Computed values

When LiIr2Si [Fm-3m] is calculated with HSE, the cell volume (Z = 4) is 189.9 Å³.
When GeCSi6 [Cm] is calculated with GGA-PBEsol, the cell volume is 281.9 Å³, the number of atoms in the cell is 16 and the volume per atom is 17.62 Å³.
We ran GGA-PBE on Al4YB [P6/mmm] and found that its cell volume is 199.0 Å³, its number of formula units Z is 2 and its volume per atom is 16.58 Å³.
We ran r2SCANh on PbCs2Ge [P-42c] and found that its cell volume (Z = 16) is 2940 Å³ and its volume per atom is 45.93 Å³.
We ran r2SCAN+rVV10 on SrSbSe2Br [P212121] and found that its cell volume (20 atoms) is 590.8 Å³ and its volume per atom is 29.54 Å³.
When vanadium dioxyfluoride [P32] is calculated with r2SCAN+U, the cell volume is 153.7 Å³ and the number of atoms in the cell is 12.
When Ti2FeCu [P4/mmm] is calculated with HISS, the cell volume is 53.58 Å³, the number of atoms in the cell is 4 and the volume per atom is 13.40 Å³.
When PdNiCsF5 [Imma] is calculated with r2SCAN+U, the cell volume (32 atoms) is 514.6 Å³.